{"compound": "TiNbAuAl", "space_group": "Pmmm", "method": "r²SCAN", "shortest Au–Al bond length [Å]": 2.80, "shortest Ti–Nb bond length [Å]": 2.80}
{"compound": "triclinic Li₂C₂O₂N₈·4H₂O", "space_group": "#2", "method": "r2SCAN+rVV10", "shortest O–H bond length [Å]": 0.97, "shortest O–N bond length [Å]": 1.30, "NN N–N separation [Å]": 1.31, "shortest C–N bond length [Å]": 1.33, "shortest Li–O bond length [Å]": 2.03}
{"compound": "Pd2HfIn", "space_group": "Fm-3m", "method": "r²SCAN", "shortest Pd–Hf bond length [Å]": 2.83, "shortest Pd–In bond length [Å]": 2.83}
{"compound": "tetragonal YSc₅Al₄", "space_group": "#123", "method": "r²SCAN", "shortest Sc–Al bond length [Å]": 2.92, "NN Y–Y separation [Å]": 3.38}
{"compound": "orthorhombic Sr₃Pt₃Ga₂", "space_group": "#62", "method": "r²SCAN", "shortest Pt–Ga bond length [Å]": 2.48, "shortest Sr–Pt bond length [Å]": 3.02}
{"compound": "triclinic C₁₃H₁₅NO", "space_group": "#2", "method": "r2SCAN+rVV10", "shortest H–N bond length [Å]": 1.03, "shortest C–H bond length [Å]": 1.09, "shortest C–O bond length [Å]": 1.24, "NN C–C separation [Å]": 1.38}
{"compound": "triclinic Bi₂MnPd₃O₈", "space_group": "#2", "method": "r2SCAN+U", "shortest Mn–O bond length [Å]": 1.93, "shortest Pd–O bond length [Å]": 1.98, "shortest Bi–O bond length [Å]": 2.26}
{"compound": "rhombohedral Sc₃TiAl₈", "space_group": "#160", "method": "r²SCAN", "NN Al–Al separation [Å]": 2.62, "shortest Sc–Al bond length [Å]": 3.05, "shortest Ti–Al bond length [Å]": 3.08}
{"compound": "tetragonal ZrFe₄P₂", "space_group": "#136", "method": "r²SCAN", "shortest Fe–P bond length [Å]": 2.30, "shortest Zr–P bond length [Å]": 2.78}
{"compound": "C13H9CoNO5", "space_group": "Imma", "method": "r2SCAN+rVV10", "shortest H–C bond length [Å]": 1.08, "shortest C–O bond length [Å]": 1.26, "shortest N–O bond length [Å]": 1.33, "NN C–C separation [Å]": 1.38, "shortest Co–O bond length [Å]": 2.04}
{"compound": "cubic K₃NbTe₄", "space_group": "#217", "method": "r2SCAN+rVV10", "shortest Nb–Te bond length [Å]": 2.63, "shortest K–Te bond length [Å]": 3.46}
{"compound": "ErAu2", "space_group": "I4/mmm", "method": "r²SCAN", "NN Au–Au separation [Å]": 2.94, "shortest Er–Au bond length [Å]": 2.99}
{"compound": "rhombohedral Na₃Ca₃ReO₈", "space_group": "#166", "method": "r²SCAN", "shortest Re–O bond length [Å]": 1.89, "shortest Ca–O bond length [Å]": 2.26, "shortest Na–O bond length [Å]": 2.42}
{"compound": "orthorhombic V₁₂Au₃Al", "space_group": "#47", "method": "r²SCAN", "NN V–V separation [Å]": 2.37, "shortest V–Al bond length [Å]": 2.68, "shortest V–Au bond length [Å]": 2.71}
{"compound": "tetragonal Gd₂Ge₂O₇", "space_group": "#92", "method": "r²SCAN", "shortest Ge–O bond length [Å]": 1.74, "shortest Gd–O bond length [Å]": 2.25}
{"compound": "hexagonal Mo₂Ni₃Ge", "space_group": "#194", "method": "r²SCAN", "NN Ni–Ni separation [Å]": 2.31, "shortest Ni–Ge bond length [Å]": 2.36, "shortest Mo–Ni bond length [Å]": 2.75}
{"compound": "orthorhombic VWB₂", "space_group": "#26", "method": "r²SCAN", "NN B–B separation [Å]": 1.83, "shortest V–B bond length [Å]": 2.25, "shortest W–B bond length [Å]": 2.28}
{"compound": "Sr4AuGa", "space_group": "P4/mmm", "method": "r2SCAN+rVV10", "shortest Sr–Au bond length [Å]": 3.28, "shortest Sr–Ga bond length [Å]": 3.32}
{"compound": "monoclinic PtNb₈S₂₀", "space_group": "#12", "method": "r2SCAN+rVV10", "NN S–S separation [Å]": 2.06, "shortest Pt–S bond length [Å]": 2.32, "shortest Nb–S bond length [Å]": 2.45}
{"compound": "Rb2TlMoCl6", "space_group": "P21/m", "method": "r2SCAN+U+rVV10", "shortest Mo–Cl bond length [Å]": 2.46, "shortest Tl–Cl bond length [Å]": 2.99, "shortest Rb–Cl bond length [Å]": 3.27}
{"compound": "trigonal RbCdScCl₆", "space_group": "#163", "method": "r2SCAN+rVV10", "shortest Sc–Cl bond length [Å]": 2.50, "shortest Cd–Cl bond length [Å]": 2.63, "shortest Rb–Cl bond length [Å]": 3.23}
{"compound": "CsPbNpTe3", "space_group": "P21/m", "method": "r2SCAN+rVV10", "shortest Pb–Te bond length [Å]": 2.94, "shortest Np–Te bond length [Å]": 3.12, "shortest Cs–Te bond length [Å]": 3.77}
{"compound": "rhombohedral RbRhSeS", "space_group": "#160", "method": "r²SCAN", "shortest Rh–S bond length [Å]": 2.46, "shortest Rh–Se bond length [Å]": 2.51, "shortest Rb–S bond length [Å]": 3.19}
{"compound": "monoclinic YbCuGa₃", "space_group": "#12", "method": "r²SCAN", "shortest Cu–Ga bond length [Å]": 2.34, "shortest Yb–Ga bond length [Å]": 3.08}